Within r²SCAN, CuNi2Cl7 (space group P2/c, no. 13) is found to have a density of 2.84 g/cm³, an energy above competing phases of 49 meV/atom and a cohesive energy of 3.06 eV/atom.